Computed values

r²SCAN run on Zr2Ir3Pt3 (space group Pmmm) finished: wavelength of the dip in R(λ) = 580 nm, dip reflectivity R_dip = 49 %
r²SCAN run on CaAgAl3 (space group I4mm) finished: wavelength of the dip in R(λ) = 520 nm, dip reflectivity R_dip = 53 %